Simulation summary

crystal; space group; method; result
Sc3Ta2NbC6; C2/m, #12; DFT-r2SCAN; bulk resistivity times mean free path along the axis where the product is largest 29.1 ×10⁻¹⁶ Ω m²
Y2CuSi3; Imm2, #44; DFT-r2SCAN; bulk resistivity times mean free path along the axis where the product is largest 29.4 ×10⁻¹⁶ Ω m²
Sc11Rh4Ga9; Cmmm, #65; DFT-r2SCAN; bulk resistivity times mean free path along the axis where the product is largest 57.6 ×10⁻¹⁶ Ω m²
Ta2Tc; I4/mmm, #139; DFT-r2SCAN; bulk resistivity times mean free path along the axis where the product is largest 20.7 ×10⁻¹⁶ Ω m²
SmNiB4; I4/mmm, #139; DFT-r2SCAN; bulk resistivity times mean free path along the axis where the product is largest 23.0 ×10⁻¹⁶ Ω m²
BaPdSb3; Cmcm; r2SCAN+rVV10; bulk resistivity times mean free path along the axis where the product is largest 97.8 ×10⁻¹⁶ Ω m²
TiPt4Al3; Pmma, #51; DFT-r2SCAN; bulk resistivity times mean free path along the axis where the product is largest 37.9 ×10⁻¹⁶ Ω m²
Li5MnI8; Cmmm; r2SCAN+U+rVV10; "bulk resistivity times mean free path along the axis where the product is largest 331 ×10⁻¹⁶ Ω m²; transport spin polarization 100 %"
MgIr6Si4; P-6m2, #187; DFT-r2SCAN; bulk resistivity times mean free path along the axis where the product is largest 22.2 ×10⁻¹⁶ Ω m²
Mn3FeSe6; R3, #146; DFT-r2SCAN; "bulk resistivity times mean free path along the axis where the product is largest 43.2 ×10⁻¹⁶ Ω m²; transport spin polarization 100 %"
Pa2AgAl3; P63/mmc, #194; DFT-r2SCAN; bulk resistivity times mean free path along the axis where the product is largest 30.8 ×10⁻¹⁶ Ω m²
Zr2Fe2GeSiC; Cm; DFT-r2SCAN; bulk resistivity times mean free path along the axis where the product is largest 36.4 ×10⁻¹⁶ Ω m²